Simulation summary

| compound | space group | case | functional | remark | result |
|---|---|---|---|---|---|
| LiRa4Sb3O12 | Im-3m | - | r²SCAN | - | V_zz(Li) 0.00 ×10²¹ V/m²; V_zz(Ra) -1.21 ×10²¹ V/m²; η of the EFG at Ra 0.00; V_zz(Sb) -31.1 ×10²¹ V/m²; η of the EFG at Sb 0.00; Sb quadrupolar coupling magnitude 408 MHz |
| barium praseodymium scandium oxide (BaPr2Sc2O7) | P42/mnm | point defect V_O, site 8j at 0.31 0.31 0.29 | DD-RSH-CAM | further charges may be stable; 4f levels left out | trap level E_t − E_v (+1/+2) 3.85 eV; trap depth E_c − E_t (+1/+2) 2.55 eV; trap level E_t − E_v (0/+1) 4.77 eV; trap depth E_c − E_t (0/+1) 1.63 eV |
| wurtzite-stannite copper cadmium germanium sulfide | Pmn21 | - | r²SCAN | - | effective mass of electrons 0.17 m₀ |
| AlB2P2As | I-4m2 | - | PBEsol | - | ΔH_f -0.17 eV/atom |